Computed values

r2SCAN+rVV10 gives Dy$_{2}$ScAlO$_{6}$ (P2$_{1}$/c) a cell volume (Z = 2) of 221.6 Å³.

r2SCAN gives KAu$_{2}$ (P6/mmm) a cell volume (3 atoms) of 83.76 Å³.

PET-OMAD-S (machine-learned potential) predicts that cubic CdS (F-43m) has a cell volume (Z = 4) of 197.9 Å³ and a volume per atom of 24.74 Å³.

r2SCAN+D3(BJ) predicts that PtV2S4Se2 (C2/m) has a cell volume of 328.7 Å³ and a number of atoms in the cell of 18.

r2SCAN+rVV10 predicts that Te$_{2}$O$_{2}$F$_{4}$ (P2$_{1}$/c) has a cell volume of 234.4 Å³, a number of formula units Z of 2 and a volume per atom of 14.65 Å³.

PBE predicts that GaYBN3 (P3m1) has a cell volume of 143.0 Å³ and a number of atoms in the cell of 12.

HSE06 predicts that LiHfBiO (P4/nmm) has a cell volume of 138.2 Å³ and a number of atoms in the cell of 8.

r2SCAN gives Fr$_{4}$Mg$_{2}$Se$_{3}$S (Cm) a cell volume (20 atoms) of 762.9 Å³ and a volume per atom of 38.14 Å³.

HSE06+D3(BJ) predicts that ordered Al$_{2}$Se$_{2.5}$S$_{0.5}$ (Cm) has a cell volume of 424.4 Å³ and a number of atoms in the cell of 20.

OFR2 gives alpha-TiAu a cell volume of 66.16 Å³, a number of formula units Z of 2 and a volume per atom of 16.54 Å³.

LDA predicts that BaCaZr2O6 (P4/mmm) has a cell volume (10 atoms) of 137.2 Å³.

r2SCAN+rVV10 gives LiSbS$_{2}$ (R-3) a cell volume (hexagonal axes, Z = 18) of 1548 Å³ and a volume per atom of 21.50 Å³.

r2SCAN gives Zr$_{3}$Cu$_{5}$ (C2/c) a cell volume of 1001 Å³ and a number of formula units Z of 8.

r2SCAN+rVV10 predicts that Sb$_{2}$Se$_{5}$ (Cc) has a cell volume of 897.1 Å³ and a number of formula units Z of 4.

PBEsol predicts that K$_{2}$MgF$_{2}$Cl$_{2}$ (I4/mmm) has a cell volume (14 atoms) of 321.8 Å³ and a volume per atom of 22.99 Å³.

HSE06 predicts that SrAuZnSi$_{2}$ (F222) has a cell volume of 387.4 Å³ and a number of atoms in the cell of 20.

r2SCAN+U predicts that Na2PbPuCl8 (P2/m) has a cell volume (Z = 1) of 352.4 Å³.

r2SCAN0 gives rutile-type FeF$_{2}$ a cell volume of 71.88 Å³ and a number of atoms in the cell of 6.

PBEsol predicts that AlTaO4 (Cmcm) has a cell volume (Z = 4) of 284.9 Å³.

PBEsol gives Zr2RuPd (Fm-3m) a cell volume of 279.9 Å³ and a number of formula units Z of 4.

PBE+U gives Rb$_{3}$Co$_{2}$NiF$_{9}$ (R-3m) a cell volume (hexagonal axes) of 718.2 Å³ and a number of atoms in the cell of 45.

HSE06+D3 predicts that Ar (R-3m) (remark: doubtful: two programs disagree under rVV10) has a cell volume (hexagonal axes, 9 atoms) of 381.0 Å³ and a volume per atom of 42.33 Å³.

HSE06 predicts that NaLiMnBr$_{2}$Cl$_{2}$ (Pm) has a cell volume of 343.1 Å³ and a number of atoms in the cell of 14.

r2SCANh predicts that SiC (P3m1) has a cell volume (10 atoms) of 102.8 Å³ and a volume per atom of 10.28 Å³.

r2SCAN gives LaMgZnIn (F-43m) a cell volume (Z = 4) of 392.5 Å³ and a volume per atom of 24.53 Å³.

r2SCAN gives La$_{3}$V$_{4}$Fe$_{3}$ (P4/nmm) a cell volume of 845.2 Å³, a number of formula units Z of 4 and a volume per atom of 21.13 Å³.

LDA gives CoNiW$_{2}$P$_{4}$ (P-3m1) a cell volume (Z = 1) of 102.7 Å³ and a volume per atom of 12.84 Å³.

LDA predicts that GaAlPSb (R3m) has a cell volume (hexagonal axes) of 286.6 Å³, a number of formula units Z of 3 and a volume per atom of 23.89 Å³.

HSE06 predicts that KSiO$_{2}$H (Cmcm) (remark: doubtful: it relaxed to a cell whose proportions differ from the given one's by over 8%) has a cell volume (20 atoms) of 511.6 Å³.

r2SCAN+rVV10 predicts that KPtIn (P2$_{1}$/c) has a cell volume of 336.1 Å³, a number of atoms in the cell of 12 and a volume per atom of 28.01 Å³.

HSE06+D3 predicts that C$_{16}$H$_{12}$N$_{8}$Te$_{2}$ (P-1) has a cell volume (38 atoms) of 437.0 Å³ and a volume per atom of 11.50 Å³.

r2SCAN+rVV10 predicts that BaMnP (P4/nmm) has a cell volume (6 atoms) of 164.5 Å³ and a volume per atom of 27.41 Å³.